DFT results

Formula	Symmetry	Case	Theory	Remark	Result
triclinic C14H26NiO6	P-1	-	r²SCAN+rVV10	-	theoretical least direct gap 2.61 eV
cubic BaOs2O6	Fm-3m	-	r2SCAN	-	largest atomic moment 0.95 μB; magnetisation 0.00 T
monoclinic Ca3Al2As4	C2/c	Tm-on-Ca substitution, 4e Wyckoff site, (x, y, z) = (0, 0.1, 0.25)	HSE06	4f levels left out	transition level above valence band (+1/0) 1.64 eV; transition level below conduction band (+1/0) 0.09 eV
Cu2InAlSeS3	P1	Ge on S's site	r²SCAN, against HSE06's band edges	-	defect's acceptor level, above the valence-band top 1.31 eV; defect's deepest level, from the nearer band edge 0.56 eV
YVF7	P21/c	-	r²SCAN+U	-	rms displacement at 298 K (F, a) 0.116 Å; rms displacement at 298 K (F, b) 0.118 Å; rms displacement at 298 K (F, c) 0.116 Å
CaF2	Fm-3m	O on F's site next to interstitial F	PBE0	-	binding energy (positive if they attract) (O_F(0) + F_i(-1) → O_F–F_i(-1)) 0.19 eV
NiFe2O4	P4122	-	Meep, on r²SCAN+U with the gap of HSE06	-	wire-grid extinction ratio at 193 nm 32.4 dB; wire-grid transmittance at 193 nm 28 %
monoclinic Ag2Mg2TeO6	C2/m	holes in the valence band	HSE06+SOC	-	Seebeck coefficient at 300 K (doping 1e+18 per cm³) 588 μV/K; Seebeck coefficient at 300 K (doping 1e+19 per cm³) 391 μV/K; Seebeck coefficient at 300 K (doping 1e+20 per cm³) 200 μV/K; Seebeck coefficient at 300 K (doping 1e+21 per cm³) 58 μV/K
triclinic KH2C10O8S4	P-1	-	r2SCAN	-	states at the Fermi level 0.099 per eV per atom
tetragonal MgNiO2	I41/amd	T = 600 K	r²SCAN+U	-	median free path (heat carriers) 150 nm; median speed (heat carriers) 4.7 km/s; median lifetime (heat carriers) 32 ps
triclinic C20H15NO	P-1	-	HSE06	-	theoretical band gap 2.82 eV
Ag2CdGeTe4	I-4	-	r²SCAN+SOC	The undoped crystal's own electrons and holes change the coefficient by 10 μV/K or more up to 10¹⁸ per cm³ at 300 K, up to 10¹⁹ at 600 K and up to 10²⁰ at 900 K, and the second set's often at heavier doping and lower temperature too. Those values, of which some even have their sign reversed, hang on the gap, and on giving electrons and holes the same relaxation time. r2SCAN usually makes a gap too narrow. HSE06 gives these bands a gap of 0.61 eV	undoped Seebeck coefficient with scattering by density of states (300 K) -294 μV/K; undoped Seebeck coefficient with scattering by density of states (600 K) -156 μV/K; undoped Seebeck coefficient with scattering by density of states (900 K) -111 μV/K
tetragonal CuBe2GaS4	I-42m	T = 300 K	r2SCAN	-	frequency below which heat is carried (50%) 59 cm-1; frequency below which heat is carried (90%) 185 cm-1
zirconium (0001) [P63/mmc]/barium fluoride (111) [Fm-3m] interface, lattice match 2	-	-	r²SCAN+rVV10	-	shortest distance across 2.21 Å; interface dipole 2.59 eV
hexagonal LaNiGa	P63/mmc	neutral vacancy on the Ni sublattice, cell size N_atoms = 24	HSE06	-	density of states within about 0.4 eV of the Fermi level 0.831 states/eV per atom
tetragonal BaRuO4	I41/a	temperature: 300	HSE06	-	share of the heat-carrying phonons' scattering that is by four-phonon collisions at 300 K by the Boltzmann equation in HSE06 16.1 %; free path beyond which half of the heat is carried at 300 K by the Boltzmann equation in HSE06 9.5 nm